DFT results

hexagonal SeTe2Y2 in P-6m2 by MACE-MPA-0 (machine-learned potential) -> unit-cell volume 183.1 Å³, number of atoms in the cell 5, volume per atom 36.62 Å³
orthorhombic BaCa in Cmmm by SG4 -> unit-cell volume 197.8 Å³, number of formula units Z 2, volume per atom 49.44 Å³
triclinic ZnC6H2O4N2·2H2O in P-1 by r²SCAN+rVV10 -> unit-cell volume (Z = 1) 191.5 Å³
tetragonal Pd2Si4TiZr in P4mm by r2SCAN -> unit-cell volume 124.0 Å³, number of formula units Z 1
cubic sodium wolframate by PBE -> unit-cell volume 789.0 Å³, number of atoms in the cell 56
rhombohedral AgP2Ta in R-3m by SevenNet-0 (machine-learned potential) -> unit-cell volume (hexagonal axes, 12 atoms) 217.2 Å³, volume per atom 18.10 Å³
monoclinic Cu2Ir2Ni in C2/m by HSE06 -> unit-cell volume 129.9 Å³, number of atoms in the cell 10, volume per atom 12.99 Å³
trigonal MgS3Zn2 in P3m1 by PBE -> unit-cell volume 129.1 Å³, number of formula units Z 1